DFT results

1. BaCoTe2O8 (C2/m): HSE06 hybrid DFT sizes of the largest moments within atomic spheres (Co) 2.60 μB
2. HgTi2Br6 (mercury titanium bromide) (C2/m): HSE06 hybrid DFT sizes of the largest moments within atomic spheres (Ti) 0.87 μB